At the DFT (r2SCAN) level, dimagnesium silicate [No. 70] shows an elastic constant (C44) of 37.0 GPa, an elastic constant (C55) of 91.1 GPa and an elastic constant (C66) of 61.8 GPa.
At the DFT (r2SCAN) level, Ca₂Pd₄Ga₃Si [No. 115] shows an elastic constant (C11) of 118 GPa, an elastic constant (C12) of 62.1 GPa, an elastic constant (C13) of 99.9 GPa, an elastic constant (C33) of 127 GPa, an elastic constant (C44) of 33.4 GPa and an elastic constant (C66) of 10.8 GPa.
According to r²SCAN+rVV10, CuAu₂F₈ [No. 2] has an elastic constant (C24) of 1.3 GPa, an elastic constant (C25) of 2.8 GPa, an elastic constant (C26) of -2.1 GPa, an elastic constant (C34) of 3.5 GPa, an elastic constant (C35) of -16.6 GPa and an elastic constant (C36) of -2.7 GPa.
At the r²SCAN+rVV10 level, C16H28Cu4I4N4O2S2 [P-1] shows an elastic constant (C45) of -0.9 GPa, an elastic constant (C46) of -0.2 GPa and an elastic constant (C56) of 1.2 GPa.